crystal & space group & functional & result \\
\hline
B2 MgY & Pm-3m & r²SCAN & conventional cell volume (Z = 1) 55.55 Å³; volume per atom 27.78 Å³ \\
Fe6Co2Rh3Ga & P2/m & r²SCAN & conventional cell volume 151.2 Å³; number of atoms in the cell 12 \\
WS (tungsten monosulfide) & P-6m2 & LDA & conventional cell volume 27.63 Å³; number of atoms in the cell 2 \\
AuSiAs & R3m & optB88-vdW & conventional cell volume (hexagonal axes, 9 atoms) 210.4 Å³; volume per atom 23.37 Å³ \\
Al2PCl & P-6m2 & rev-vdW-DF2 & conventional cell volume (Z = 2) 211.5 Å³ \\
Sc2RuAg2 & I4/mmm & PBEsol & conventional cell volume (Z = 2) 172.0 Å³; volume per atom 17.20 Å³ \\
Sr2RhZn & P21/m & r²SCAN & conventional cell volume 226.3 Å³; number of formula units Z 2 \\
La2CdZnSb2O2 & P-4m2 & PBEsol & conventional cell volume 171.8 Å³; number of atoms in the cell 8 \\